Calculated properties

[Boltzmann equation in the hybrid HSE06] CdV4O11 (cadmium vanadium oxide) (space group C2/m) (remark: relaxed again to a c axis 18% longer than its try's): mean width of the phonons, as a share of their frequency, in HSE06 at 300 K = 10.0 %
[Boltzmann equation in the hybrid HSE06] alpha-MnNaO2, temperature: 300: mean width of the phonons, as a share of their frequency, in HSE06 at 300 K = 2.8 %, share of the lattice thermal conductivity that is tunnelling between modes at 300 K by the Boltzmann equation in HSE06 = 2.15 %